Calculated properties

compound, symmetry, method, result
CeHf3O8, "P-1, No. 2", r²SCAN, temperature coefficient of the valence band edge at room temperature (fixed lattice) 0.40 meV/K; zero-point renormalization of the valence band maximum at fixed lattice parameters 252 meV; phonon-induced shift of the valence band top at room temperature in a fixed cell 321 meV
cubic double perovskite Ba2ZnWO6, -, r²SCAN, temperature coefficient of the valence band edge at room temperature (fixed lattice) 0.31 meV/K; zero-point renormalization of the valence band maximum at fixed lattice parameters 243 meV; phonon-induced shift of the valence band top at room temperature in a fixed cell 288 meV
Na2TiI6, "P21/c, No. 14", r²SCAN, temperature coefficient of the valence band edge at room temperature (fixed lattice) 0.45 meV/K; zero-point renormalization of the valence band maximum at fixed lattice parameters 70 meV; phonon-induced shift of the valence band top at room temperature in a fixed cell 172 meV
clinopyroxene ZnSiO3, C2/c, r²SCAN, temperature coefficient of the valence band edge at room temperature (fixed lattice) 0.50 meV/K; zero-point renormalization of the valence band maximum at fixed lattice parameters 371 meV; phonon-induced shift of the valence band top at room temperature in a fixed cell 456 meV
PbTi2O6, "C2/m, No. 12", r²SCAN, temperature coefficient of the valence band edge at room temperature (fixed lattice) 0.27 meV/K; zero-point renormalization of the valence band maximum at fixed lattice parameters 205 meV; phonon-induced shift of the valence band top at room temperature in a fixed cell 248 meV
CuAl3As2Se2, "P-4m2, No. 115", r²SCAN, temperature coefficient of the conduction band edge at room temperature (fixed lattice) -0.21 meV/K; ZPR_c at fixed lattice constants -41 meV; CBM renormalization at room temperature without thermal expansion -84 meV